| compound | space group | method | effective mass of electrons [m_0] |
|---|---|---|---|
| Cs2O7Pb2Si2 | P-3m1, trigonal | r²SCAN | 0.61 |